According to r2SCAN+D3(BJ), Li₄H₁₆Sb₃PC₄O₁₂ (space group P1) has a unit cell volume (40 atoms) of 438.3 Å³. According to vdW-DF3-opt1, Ge₃S₃SeTe₂ (space group P31m) has a unit cell volume (Z = 1) of 201.5 Å³. At the SevenNet-l3i5 (machine-learned potential) level, CdCo₂P₂ (space group I4/mmm) shows a unit cell volume (10 atoms) of 133.7 Å³. At the PBE+D4 level, BiAlS3 (space group P3m1) shows a unit cell volume of 118.0 Å³ and a number of formula units Z of 1. According to PET-OMat-S (machine-learned potential), MoP4 (space group C2/m) has a unit cell volume (Z = 2) of 163.7 Å³. At the SevenNet-0+D3(BJ) (machine-learned potential) level, MoSSe (space group P6̄m2) shows a unit cell volume (Z = 2) of 111.6 Å³. According to OFR2, ScTa₂Ru₃ (space group P4/mmm) has a unit cell volume of 94.41 Å³ and a number of formula units Z of 1. According to LDA, RbGaBiH (space group P3m1) has a unit cell volume (Z = 1) of 102.7 Å³. According to PET-OMAD-S (machine-learned potential), MoRu₃ (space group P6₃/mmc) has a unit cell volume (Z = 2) of 110.1 Å³. According to r²SCAN, Ir₅Si₁₁ (space group Im3̄m) has a unit cell volume (Z = 6) of 1471 Å³. At the LDA level, Zr₂MoPd (space group Fm3̄m) shows a unit cell volume of 279.4 Å³ and a number of formula units Z of 4. At the BLYP level, double perovskite Ba₂NiWO₆ shows a unit cell volume of 560.0 Å³ and a number of atoms in the cell of 40. According to r²SCAN, HfZrNi₄Ga₂ (space group P6̄m2) has a unit cell volume of 113.9 Å³ and a number of formula units Z of 1. At the PBE level, TiZrC₂ (space group P4/mmm) shows a unit cell volume of 46.96 Å³, a number of formula units Z of 1 and a volume per atom of 11.74 Å³. At the r²SCAN level, Ti₂PtNiAl₂ (space group P6̄m2) shows a unit cell volume (Z = 1) of 87.42 Å³. According to r²SCAN, BaBeSiO₂F₄ (space group P2₁) has a unit cell volume (72 atoms) of 1022 Å³. According to CHGNet 0.3.0+D3(BJ) (machine-learned potential), Sb₂Te₃ (space group R3̄m) has a unit cell volume (hexagonal axes) of 474.2 Å³ and a number of formula units Z of 3. At the r2SCANh level, stannite Cu₂CdSnSe₄ shows a unit cell volume of 391.4 Å³, a number of atoms in the cell of 16 and a volume per atom of 24.46 Å³. According to rVV10+SOC, LaRuIrAsP (space group C222₁) has a unit cell volume (Z = 4) of 386.7 Å³ and a volume per atom of 19.33 Å³. According to GFN1-xTB (tight binding), inverse spinel MgGa₂O₄ (space group Imma) has a unit cell volume (28 atoms) of 297.2 Å³ and a volume per atom of 10.61 Å³. According to HSE06, K₃Ag₃SbAs (space group R3m) has a unit cell volume (hexagonal axes) of 728.9 Å³, a number of atoms in the cell of 24 and a volume per atom of 30.37 Å³. At the PBEsol level, CaAs₂O₆ (space group P3̄1m) shows a unit cell volume of 105.1 Å³ and a number of formula units Z of 1. At the PET-MAD-S 1.6 (machine-learned potential) level, Sn₃N₄ (space group I4̄3d) shows a unit cell volume of 419.8 Å³ and a number of formula units Z of 4. At the r2SCAN+rVV10 level, Rb₂BaCl₆ (space group P1̄) shows a unit cell volume of 278.9 Å³, a number of formula units Z of 1 and a volume per atom of 30.99 Å³. According to r²SCAN, Ca3PCl3 (space group Pm-3m) has a unit cell volume (Z = 1) of 184.0 Å³ and a volume per atom of 26.29 Å³. At the PBE+U level, Rb3FeAs2O8 (space group C2/m) shows a unit cell volume (Z = 2) of 459.5 Å³. At the r2SCANh level, NiW4S8 (space group P63mc) shows a unit cell volume of 446.9 Å³, a number of formula units Z of 2 and a volume per atom of 17.19 Å³. At the r2SCAN+U level, spinel Cu₂GeO₄ shows a unit cell volume of 297.9 Å³, a number of formula units Z of 4 and a volume per atom of 10.64 Å³. According to PBEsol, K₂SiP₂ (space group Ibam) has a unit cell volume of 529.9 Å³ and a number of atoms in the cell of 20. At the BEEF-vdW level, Sr₃CaPt₄Ga₂ (space group C2) shows a unit cell volume of 481.0 Å³, a number of formula units Z of 2 and a volume per atom of 24.05 Å³. According to PET-MAD-S 1.6+D3(BJ) (machine-learned potential), wurtzite CuI has a unit cell volume of 106.6 Å³, a number of atoms in the cell of 4 and a volume per atom of 26.64 Å³. At the PET-OMat-S (machine-learned potential) level, Ti₂MnFeIr₂Al₂ (space group P4̄m2) shows a unit cell volume (Z = 1) of 108.0 Å³ and a volume per atom of 13.50 Å³.